DFT results

Formula	Space group	Case	Method	Magnetic moment [μ_B/atom]
Li1 O8 Pu2 Sc1	Cmmm	-	r²SCAN	0.00
K2Cu3Zn(PO4)3F	P21/m	-	r²SCAN	0.00
Mg3 O6 Ru1	R-3	-	r²SCAN	0.20
Cs2 Cu1 O4 Pd1	Amm2	-	r2SCAN+U	0.12
Al1 Co1 Fe1 Ga1 Ni2 Ti2	Pmm2	1/1 superlattice	GGA-PBEsol	0.06
Ag1 Gd2 Zn1	P4/mmm	+1% biaxial strain parallel to (001)	GGA-PBEsol	3.65
P3 Re2 Ru1	Pnma	-	r2SCAN+rVV10	0.00
CdZnSiTe2Se2	C2	-	r²SCAN	0.00